DFT results

DFT-PBEsol gives Zr4In2AlGa [Cmmm, No. 65] (superlattice with a 1 + 1 repeat) a volume of 20.0 Å^3/atom.